At the GGA-PBEsol level, delafossite CuGaO2 (space group R-3m) shows a shear modulus (VRH average) of 61.75 GPa, a Young's modulus (Voigt–Reuss–Hill average) of 164.9 GPa, a second-order elastic constant C$_{11}$ of 243.4 GPa, a second-order elastic constant C$_{12}$ of 87.19 GPa and a second-order elastic constant C$_{13}$ of 107.1 GPa.

According to band alignment in G0W0 (on r2SCAN's bands), a TlMgGaS$_4$(112) slab (space group No. 82) has a surface G0W0 ionization potential of 8.17 eV and an E$_{vac}$ − E$_{CBM}$ (G0W0, most stable face) of 5.06 eV.

According to r2SCAN+rVV10, Ba2H3Cl (space group P-3m1) has a mean refractive index change per unit pressure of 16.82 10⁻³ per GPa, a stress-optical constant C$_{max}$ of 12.18 per TPa, a maximum acousto-optic figure of merit M$_2$ for longitudinal waves of 17.63 10⁻¹⁵ s³/kg and a Brillouin figure (n⁷p²/ρv)_max of 256 10⁻⁹ m² s/kg.

According to HSE06@PBE, a sheet of GeBiSbTe4 (space group R3m) (2 layers) has a calculated lowest direct band-gap energy E$_{dir}$ of 0.778 eV. Experiment gives bulk GeBiSbTe4 (trigonal, R-3m) a band gap of 0.2 eV.

At the GGA-PBE level, InRh (space group No. 221) (using the YRh cell parameters) shows a density of states within about 0.2 eV of the Fermi energy of 0.712 states/eV per atom and a ⟨v$_F$⟩ of 3.569 10⁵ m/s.

According to r2SCAN+rVV10, Tl$_2$S (space group No. 157) has a magnetic moment per atom of 0.00 μB per atom.

At the r2SCANh level, VO(OH) (space group No. 7) shows a magnetic moment per atom of 0.00 μB per atom.

According to GGA-PBEsol, TiTaAl$_2$ (space group No. 139) has a ΔE$_f$ of -0.33 eV/atom.

At the PBE+D3(BJ)+U level, a sheet of SnCuO2 (space group P4mm) (3 layers) (remark: doubtful) shows a cleaving energy of 0.37 J m-2.

At the r2SCAN meta-GGA level, PbF$_3$ (space group No. 166) shows a ΔE$_f$ of -2.26 eV/atom.

According to r2SCAN+rVV10, CsZnAuS$_2$ (space group No. 67) has a ΔE$_f$ of -0.94 eV/atom.

At the r2SCAN meta-GGA level, AuCu3-type YSn$_3$ (space group No. 221) shows a mean atomic volume of 25.9 A^3/atom.

At the r2SCAN+U level, CrVO5 (space group C2) shows a largest site-resolved magnetic moment of 0.80 μ_B, a magnetic polarization J of 0.13 T and a FM stabilisation energy against the most favourable competing order of 1 meV per magnetic atom.

According to r2SCAN meta-GGA, Cr$_3$AlB$_2$ (space group No. 25) has a volumetric mass density of 5.57 g/cm³, a signed distance to the hull of all other phases (positive above) of 31 meV/atom, a cohesive energy of the solid of 4.73 eV/atom and a density of states at the Fermi energy of 0.33 per eV per atom.

At the PET-OMat-S (machine-learned potential) level, HgAs$_2$O$_6$ (space group No. 162) shows a lowest optical-branch frequency at the BZ center (negative for an imaginary mode) of 95.01 1/cm.

At the GGA-PBEsol level, RhCu$_2$ (space group No. 164) shows a ΔE$_f$ of 0.05 eV/atom.

At the r2SCAN meta-GGA level, NbAu2 (space group Immm) shows a ΔE$_f$ of -0.12 eV/atom.

At the r2SCAN+rVV10 level, Cs2SnSe3 (space group C2/m) shows a magnetic moment per atom of 0.00 μB per atom.

At the the learned potential PET-MAD, at its own relaxed structure and not DFT's level, Nb2CP2 (space group P-3m1) shows an equilibrium volume predicted by a machine-learned interatomic potential of 14.83 A^3/atom, a formation energy from a machine learning potential at its own optimized geometries of -0.393 eV/atom and a MLIP energy above competing phases (MLIP-relaxed structures) of 498 meV/atom.

According to r2SCAN meta-GGA, ordered Hf$_{0.5}$Zr$_{1.5}$AlC (space group No. 156) has a lowest optical-branch frequency at the BZ center (negative for an imaginary mode) of 64.65 1/cm.

At the r2SCAN meta-GGA level, NiSbAs (space group Cc) shows a static dielectric constant ε$_0$ of 33.1.

At the r2SCAN+D4 level, Si$_2$H$_3$F$_5$ (space group No. 160) shows a volumetric mass density of 1.74 g/cm³ and a signed distance to the hull of all other phases (positive above) of 29 meV/atom.

According to HSE06 hybrid DFT, Tl$_2$SnSb$_2$Se$_6$ (space group No. 147) has a calculated band gap of 1.09 eV.

According to r2SCAN+rVV10, PtBr$_4$ (space group No. 43) has a volumetric mass density of 6.54 g/cm³, a signed distance to the hull of all other phases (positive above) of 115 meV/atom and a cohesive energy of the solid of 2.61 eV/atom. In experiments on PtBr4 (Pbca), the cohesive energy is 2.43 eV per atom (heats of formation).